First-principles data

Formula  Symmetry  Functional  Remark  Result
InGa2BAs4  R3m  r²SCAN  -  cell volume (hexagonal axes, 24 atoms) 525.3 Å³
θ-copper dialuminide  I4/mcm, No. 140  HSE  -  unit cell volume (Z = 4) 176.8 Å³; volume per atom 14.73 Å³
Mg2Sb2SeS3I2  Cm  GGA-PBEsol  -  conventional cell volume 497.8 Å³; number of atoms in the cell 20; volume per atom 24.89 Å³
FeTe (iron telluride)  Fm-3m, No. 225  AM05  not the ground state  unit cell volume (Z = 4) 150.3 Å³
AlCo<sub>2</sub>Ti  P4/mmm, No. 123  MACE-MPA-0 (machine-learned potential)  -  unit cell volume 49.25 Å³; number of formula units Z 1
MoTiB<sub>4</sub>  Immm, No. 71  r²SCAN  -  unit cell volume 102.8 Å³; number of formula units Z 2
Ru<sub>3</sub>Ta<sub>2</sub>La  I4/mmm, No. 139  r²SCAN  -  unit cell volume 432.5 Å³; number of formula units Z 4; volume per atom 18.02 Å³
Ti3VCN3  R3m  GFN1-xTB (tight binding)  -  unit cell volume (hexagonal axes, 24 atoms) 209.3 Å³
Al<sub>2</sub>Y<sub>3</sub>S<sub>6</sub>  C2/m, No. 12  GGA-PBEsol  -  conventional cell volume 436.6 Å³; number of formula units Z 2
Na5RhO4  C2/m  r²SCAN  -  volume of the conventional unit cell (Z = 2) 284.0 Å³; volume per atom 14.20 Å³
Al<sub>2</sub>Cd<sub>2</sub>S<sub>4</sub>Se  P-3m1, No. 164  vdW-DF-cx  -  cell volume V (Z = 1) 197.5 Å³
BiSb (bismuth antimonide)  P2/m, No. 10  r2SCAN+rVV10  -  unit cell volume (4 atoms) 133.8 Å³